DFT results

Formula  Symmetry  Method  Result
tetragonal Ag6Si  P4/mmm  r2SCAN meta-GGA  E_above_hull 120 meV per atom; cohesive energy 3.01 eV per atom; Fermi-level density of states 0.29 per eV per atom; bare electronic specific heat coefficient γ 4.69 mJ/(mol K²); density 9.04 g/cm³
Sc5Au4Sn  P4/mmm  r2SCAN meta-GGA  E_above_hull 51 meV per atom; cohesive energy 4.50 eV per atom; Fermi-level density of states 0.67 per eV per atom; bare electronic specific heat coefficient γ 15.8 mJ/(mol K²); density 9.36 g/cm³; formation energy with SOC -0.816 eV per atom